Simulation summary

At the DFT (r2SCAN) level, Zr5Y2O13 (#1) shows a unit-cell volume of 241.4 Å³, a number of atoms in the cell of 20 and a volume per atom of 12.07 Å³.